DFT results

Experimentally, Te (P3121) has a work function of 4.73 eV (approximate, photoelectric threshold).
Task: estimate the r2SCAN+D4 result for the (0001) face of rhombohedral Te [R-3m, No. 166].
Answer: work function 4.8 eV

Q: What does r²SCAN give for the (110) face of monoclinic Sc2VC2 [C2/c, No. 15] (film 9.1 angstroms in thickness)?
A: The work function is 2.6 eV.

Task: estimate the GGA-PBEsol result for the (310) face of tetragonal Fe4CoB3 [I4/mcm, No. 140].
Answer: work function 4.8 eV

Task: estimate the r²SCAN result for the (01-12) face of rhombohedral La2Ni3Ru [R-3m, No. 166] (terminated by a half layer of La, with NiRu beneath).
Answer: work function 3.0 eV

Task: estimate the r²SCAN result for the (10-12) surface of PaPt3 [P63/mmc].
Answer: work function 4.6 eV

Q: What does r²SCAN give for the (110) face of orthorhombic CeRu2CP [Cmcm, No. 63]?
A: The work function is 2.0 eV.

Task: estimate the r²SCAN result for the (10-1) surface of Ho2Al2Ge3 [C2/m].
Answer: work function 3.8 eV

Q: What does GGA-PBEsol give for the (001) face of orthorhombic Y3Pt [Pnma, No. 62] (film 16.1 angstroms in thickness)?
A: The work function is 3.4 eV.